CaCo₄Sb₁₂ (Im-3, No. 204) / r²SCAN / average Bader volume of Ca: 14.8 Å³ / average Bader volume of Co: 13.7 Å³ / average Bader volume of Sb: 26.1 Å³